Computed values

compound	system	functional	remark	standard deviation over sites of the vertical charge transition level above the VBM, charge +1 to 0 [eV]	standard deviation over sites of the vertical charge transition level above the VBM, charge 0 to +1 [eV]	standard deviation over sites of the vertical charge transition level above the VBM, charge 0 to -1 [eV]	standard deviation over sites of the vertical charge transition level above the VBM, charge -1 to 0 [eV]	standard deviation over sites of the vertical charge transition level above the VBM, charge -2 to -1 [eV]
Zr2Al2O7 glass	substitutional vanadium impurity at the Zr site	HSE06	this method missed its lab check; a learned potential made the glass	0.19	0.31	0.51	0.36	0.40